Computed values

r²SCAN run on antifluorite Na2S finished: unit cell volume = 274.2 Å³, number of formula units Z = 4
r²SCAN run on Nb2VO6 in P42/mnm finished: unit cell volume = 205.7 Å³, number of formula units Z = 2
SCAN+rVV10 run on Ca2SbI in R-3m finished: unit cell volume (hexagonal axes, 12 atoms) = 413.0 Å³
EAM (force field) run on Pd in Fm-3m finished: unit cell volume (4 atoms) = 58.86 Å³, volume per atom = 14.72 Å³
r2SCAN+SOC run on PdAgZnIn in F-43m finished: unit cell volume = 265.3 Å³, number of formula units Z = 4
r²SCAN run on MnGaN2 in I-42d finished: unit cell volume (16 atoms) = 183.4 Å³, volume per atom = 11.46 Å³
PET-OMat-S+D3(BJ) (machine-learned potential) run on SnBiTe3 in R-3 finished: unit cell volume (hexagonal axes) = 1024 Å³, number of atoms in the cell = 30, volume per atom = 34.12 Å³
r2SCAN+U run on RbPdCrF6 in P42/mmc finished: unit cell volume (18 atoms) = 275.8 Å³, volume per atom = 15.32 Å³
optB88-vdW run on ScCu2Ga in P4/mmm finished: unit cell volume = 62.38 Å³, number of formula units Z = 1, volume per atom = 15.60 Å³
r²SCAN run on Nb2C in Fd-3m finished: unit cell volume (Z = 16) = 680.2 Å³, volume per atom = 14.17 Å³
PBE+U run on Ca3NiO4F in I4/mcm finished: unit cell volume (Z = 4) = 455.4 Å³
r²SCAN run on FeRuSi2 in P21 finished: unit cell volume = 98.16 Å³, number of formula units Z = 2, volume per atom = 12.27 Å³
r2SCAN+rVV10 run on C18H18O in P21 finished: unit cell volume = 668.2 Å³, number of formula units Z = 2
r²SCAN run on Sc2S in P63mc finished: unit cell volume = 124.2 Å³, number of atoms in the cell = 6
rev-vdW-DF2 run on Tl2O in R-3m finished: unit cell volume (hexagonal axes) = 419.7 Å³, number of atoms in the cell = 18
r²SCAN run on Ti5Pt3 in P4/mmm finished: unit cell volume = 127.2 Å³, number of formula units Z = 1, volume per atom = 15.89 Å³